First-principles data

beta-sodium disulfide by r2SCAN meta-GGA => main component Vzz of the EFG tensor at S 28.6 ×10²¹ V/m², (Vxx − Vyy)/Vzz at the S site 0.00, absolute value of eQV_zz/h at the sulfur nucleus 47.9 MHz, highest nuclear quadrupole resonance frequency of sulfur 24.0 MHz